* SnCr₂Se₅ (space group C2/m, no. 12): r2SCAN+rVV10 energy of formation -0.67 eV/atom
* Al₉Mn₃Ca (space group C2/m, no. 12): r2SCAN energy of formation -0.27 eV/atom
* Ga₄IrRh₂Ru (space group R3̄m, no. 166): r2SCAN energy of formation -0.60 eV/atom
* NpY₂Rb₂Se₆ (space group C2/m, no. 12): r2SCAN+rVV10 energy of formation -1.92 eV/atom